Simulation summary

Formula  Space group  Theory  Remark  Result
CuAg3Zn2Si2Te8  C2  DFT-PBEsol  -  unit cell volume (32 atoms) 905.7 Å³
orthorhombic Gd1 La2 Mg3 Pt1 Rh2  Amm2  DFT-r2SCAN  -  unit cell volume 400.5 Å³; number of atoms in the cell 18
tetragonal Ag1 Cd2 Ga1 S4  I-42m  DFT-PBEsol  -  unit cell volume (16 atoms) 364.7 Å³
FeNiSe2  Pnnm  DFT-PBEsol  -  unit cell volume (8 atoms) 117.6 Å³
Co  Fm-3m  DFT-PBE  -  unit cell volume (4 atoms) 43.73 Å³
rhombohedral Ba1 Pd2 Zn1  R-3m  DFT-PBEsol  -  unit cell volume (hexagonal axes) 270.7 Å³; number of formula units Z 3
trigonal As1 Ga1 In3 N3  P3m1  vdW-DF-cx  -  unit cell volume 139.9 Å³; number of formula units Z 1; volume per atom 17.48 Å³
YMnAl  P4/nmm  DFT-r2SCAN  -  unit cell volume (Z = 2) 130.5 Å³
tetragonal O2 Pb1 S1 Ti1  P4/mmm  PET-MAD-S 1.6+D3(BJ) (machine-learned potential)  -  unit cell volume 75.46 Å³; number of formula units Z 1
tetragonal Si2 Ta3  P4/mbm  DFT-r2SCAN  -  unit cell volume 156.2 Å³; number of formula units Z 2
rhombohedral B2 Ga1 Mn2  R-3m  BEEF-vdW  -  unit cell volume (hexagonal axes, Z = 3) 155.1 Å³
tetragonal Cl2 Mg1 Na4 Te2  I4/mmm  SevenNet-l3i5 (machine-learned potential)  -  unit cell volume (18 atoms) 467.7 Å³; volume per atom 25.99 Å³
triclinic Mo1 O8 V2  P1  r²SCAN+rVV10  -  unit cell volume (Z = 1) 142.1 Å³
LaBiO2Se  P21/m  SevenNet-l3i5 (machine-learned potential)  -  unit cell volume 214.6 Å³; number of atoms in the cell 10; volume per atom 21.46 Å³
trigonal Pt2 Sb1 Te3  P-3m1  DFT-r2SCAN  -  unit cell volume 301.0 Å³; number of formula units Z 2
Nb3In  P4/mmm  DFT-r2SCAN  -  unit cell volume 75.40 Å³; number of atoms in the cell 4
orthorhombic N3 Ti2 Zr1  Cmmm  DFT-PBEsol  -  unit cell volume (Z = 4) 246.6 Å³
HfNbTi2Si4  Pmmm  PET-OMat-S (machine-learned potential)  doubtful: the cell's symmetry or starting geometry may have kept it from a lower structure  unit cell volume (8 atoms) 126.9 Å³; volume per atom 15.86 Å³
Mg4PdAg2Si  C2/m  DFT-PBEsol  -  unit cell volume 272.8 Å³; number of atoms in the cell 16
tetragonal In  I4/mmm  DFT-PBEsol  -  unit cell volume 51.10 Å³; number of atoms in the cell 2; volume per atom 25.55 Å³
triclinic Gd2 Ge2 O7  P1  DFT-r2SCAN  -  unit cell volume 859.3 Å³; number of formula units Z 6; volume per atom 13.02 Å³
tetragonal Al1 V3  P4/mmm  AM05  -  unit cell volume 54.10 Å³; number of formula units Z 1; volume per atom 13.52 Å³
triclinic NiV2O6  -  r²SCAN+U  -  unit cell volume 293.5 Å³; number of formula units Z 3
NaCaPt2Ge  Cc  DFT-r2SCAN  -  unit cell volume (Z = 4) 408.0 Å³